cubic Pb₂HfRuO₆ in Fm3̄m, cubic by PW91 (remark: another spin order may be lower) → net moment 2.0 μB/formula unit
rhombohedral Zr₂PSe₂ in R3̄m, rhombohedral by r2SCAN+rVV10 → net magnetic moment 0.00 μB per formula unit
tetragonal PbSc₄Te₃ in I4/mmm, tetragonal by DFT-r2SCAN → total moment μ_tot 0.00 μB per formula unit
γ′-TiCo₃ by DFT-PBE → net moment per formula unit 2.69 μB
monoclinic Cs₂Rh₃S₆ in C2/m, monoclinic by DFT-r2SCAN → total spin moment per formula unit 0.00 μB
GeP2 in P-3m1 by optB86b-vdW → total spin moment 0.00 μB/formula unit
Gd2MnCoPb2 in P-4m2 by LDA (VWN) (remark: another spin order may be lower) → net moment per formula unit 17.96 μB
orthorhombic Pd₂Zn in Pnma, orthorhombic by DFT-r2SCAN → net magnetic moment 0.00 μB/formula unit
orthorhombic Gd₂Pt₂Ge in Fdd2, orthorhombic by PBE+U (remark: another spin order may be lower) → magnetic moment 14.92 μB/formula unit
orthorhombic SrAl₂Si in Cmcm, orthorhombic by r2SCAN+rVV10 → magnetic moment per formula unit 0.00 μB
orthorhombic Co₆PdNi in Pmm2, orthorhombic by MGGAC (remark: another spin order may be lower) → total moment μ_tot 12.02 μB per formula unit
C2CuN2Se2 in C2/m by DFT-r2SCAN (remark: another spin order may be lower) → M_tot per f.u. 0.72 μB